First-principles data

TeO$_{2}$ (Ima2) | r²SCAN | unit cell volume (Z = 8): 405.8 Å³
barium strontium gallium selenide (BaSrGa$_{2}$Se$_{5}$) (P2$_{1}$/c) | r²SCAN | cell volume V (Z = 4): 1029 Å³ | volume per atom: 28.57 Å³
magnesium titanium oxide (MgTi$_{3}$O$_{4}$) (R3) | r²SCAN+U | cell volume (hexagonal axes): 1354 Å³ | number of atoms in the cell: 120
Ta$_{5}$Ge$_{3}$B (P6$_{3}$/mcm) | r²SCAN | unit cell volume: 272.5 Å³ | number of formula units Z: 2
MgKSbBr$_{4}$Cl$_{2}$ (C2) | PET-OMat-S (machine-learned potential) | volume of the unit cell: 621.1 Å³ | number of atoms in the cell: 18
Zr$_{12}$Sc$_{6}$K$_{5}$O$_{12}$N$_{12}$ (C2/m) | r²SCAN | unit cell volume (94 atoms): 1241 Å³
indium copper oxide (InCu$_{3}$O$_{2}$) (R$\bar{3}$m) | r²SCAN | volume of the unit cell (hexagonal axes, Z = 3): 283.3 Å³
ErPtIn intermetallic (P$\bar{6}$2m) | r²SCAN | conventional cell volume: 190.2 Å³ | number of formula units Z: 3 | volume per atom: 21.13 Å³
potassium copper hafnium sulfide (KCuHfS$_{3}$) (Cmcm) | PBE | volume of the conventional unit cell (Z = 4): 525.1 Å³
zinc tin antimonide (ZnSnSb$_{2}$) (I$\bar{4}$2d) | PBEsol | volume of the unit cell (16 atoms): 497.3 Å³ | volume per atom: 31.08 Å³
MoHf$_{2}$CN$_{2}$ (P3m1) | PET-MAD-S 1.6 (machine-learned potential) | cell volume V (6 atoms): 68.42 Å³ | volume per atom: 11.40 Å³
Li2AuAs (P63/mmc) | PET-OMat-S (machine-learned potential) | volume of the unit cell (8 atoms): 137.2 Å³
wurtzite ZnTe (P63mc) | r²SCAN | volume of the conventional unit cell (Z = 2): 114.3 Å³
monoclinic AlGaIn₂P₂As₂ (Cm) | HSE06 | conventional cell volume: 388.5 Å³ | number of atoms in the cell: 16
C$_{7}$H$_{5}$N (Pc) | HSE06+D3 | unit cell volume: 275.1 Å³ | number of formula units Z: 2 | volume per atom: 10.58 Å³
Ag3Al (P-6m2) | PET-OMat-S (machine-learned potential) | unit cell volume (Z = 1): 69.26 Å³